Calculated properties

compound  symmetry  system  method  remark  minimum of the magnetic-ion character at the VBM and at the CBM (DMFT, 0 if gapless or if the gap is set by a wide band) [%]  electronic heat capacity coefficient by DMFT [mJ/(mol K²)]
V11Mn8Al5  C2/m  double counting: fixed, bands: r2scan, kelvin: 600  r2SCAN+DMFT at 600 K with a fixed double counting  -  0.00  86
Hf₂NbIn  P4/mmm, tetragonal  -  PBEsol+DMFT at 600 K with a fixed double counting  -  0.00  8.76
NdNi₄Al₆  P-6m2, hexagonal  -  r2SCAN+DMFT at 600 K with a fixed double counting  4f levels left out  0.00  13.1
cubic dititanium carbide (Ti2C)  -  -  PBEsol+DMFT at 600 K with a fixed double counting  -  0.00  3.3
MgTi₃C₂N₂  R-3m, rhombohedral  double counting: fixed, bands: pbesol, kelvin: 600  PBEsol+DMFT at 600 K with a fixed double counting  -  0.00  2.4
MgCo2Be8Si  P3m1  double counting: fixed, bands: r2scan, kelvin: 600  r2SCAN+DMFT at 600 K with a fixed double counting  -  0.00  1
Dy₆CoTe₂  Amm2, orthorhombic  -  PBEsol+DMFT at 600 K with a fixed double counting  4f levels left out  0.00  24.3
Fe3B2  P4/mbm  -  PBEsol+DMFT at 600 K with a fixed double counting  -  0.00  104.5
Ti₃VMn₂C  Fd-3m, cubic  double counting: fixed, bands: pbesol, kelvin: 600  PBEsol+DMFT at 600 K with a fixed double counting  -  0.00  21
Co₂₅Al₄  I-43m, cubic  -  r2SCAN+DMFT at 600 K with a fixed double counting  -  0.00  403
Ti₃CSb  Cmcm, orthorhombic  -  r2SCAN+DMFT at 600 K with a fixed double counting  -  0.00  7.05
TiC6  R-3m  double counting: fixed, bands: r2scan, kelvin: 600  r2SCAN+DMFT at 600 K with a fixed double counting  -  0.00  29.4
Fe5B3  I4/mcm  -  PBEsol+DMFT at 600 K with a fixed double counting  -  0.00  104.8
Ti₆Ge₅  Ibam, orthorhombic  -  PBEsol+DMFT at 600 K with a fixed double counting  -  0.00  32
Zr2TiN  Immm  -  PBEsol+DMFT at 600 K with a fixed double counting  -  0.00  7.80
Ti2Co3RhIn2  Pn-3m  double counting: fixed, bands: r2scan, kelvin: 600  r2SCAN+DMFT at 600 K with a fixed double counting  -  0.00  45.6